compound & symmetry & functional & result \\
\hline
InZrSe2 & P-3m1 & r2SCAN meta-GGA & unit-cell volume (4 atoms) 102.4 Å³ \\
NbMoS2Se2 & Pm & rVV10 & unit-cell volume (12 atoms) 248.9 Å³ \\
colquiriite LiCaAlF6 & - & SevenNet-l3i5 (machine-learned potential) & unit-cell volume (Z = 2) 218.1 Å³; volume per atom 12.12 Å³ \\
YCo2Sn & Fm-3m, No. 225 & DFT (PBEsol) & unit-cell volume 254.1 Å³; number of atoms in the cell 16 \\
Nd5AgCdBi & Fmmm, No. 69 & DFT (PBEsol) & unit-cell volume (Z = 8) 1869 Å³ \\
Sr2BiTaO6 & Fm-3m, No. 225 & MS0 & unit-cell volume 618.6 Å³; number of atoms in the cell 40 \\
CaRhN & P4_2/mmc, No. 131 & AM05 & unit-cell volume (6 atoms) 94.56 Å³ \\
Ge3C2 & Cm & GFN1-xTB (tight binding) & unit-cell volume 297.0 Å³; number of atoms in the cell 20; volume per atom 14.85 Å³ \\
Cs4Sc4SbP7S28 & P1, No. 1 & HSEsol & unit-cell volume 1171 Å³; number of formula units Z 1 \\
Ba2MnTeO6 & I4/mmm, No. 139 & PBE+U & unit-cell volume 287.0 Å³; number of atoms in the cell 20 \\
Ca3PBi & P-6m2, No. 187 & DFT (PBE) & unit-cell volume (Z = 1) 183.9 Å³ \\
Cs2HfSb2 & Ibam & r2SCAN+rVV10 & unit-cell volume (20 atoms) 918.0 Å³ \\
KLiCdTe2 & P3m1, No. 156 & PET-MAD-S 1.6 (machine-learned potential) & unit-cell volume (Z = 1) 159.0 Å³; volume per atom 31.79 Å³ \\
w-InN & - & AM05 & unit-cell volume (4 atoms) 62.33 Å³ \\
Bi3SbSe4Te2 & Cm, No. 8 & rVV10 & unit-cell volume (20 atoms) 629.5 Å³ \\
6H-perovskite Ba3MgSb2O9 & - & revPBE+D3 & unit-cell volume (30 atoms) 433.2 Å³ \\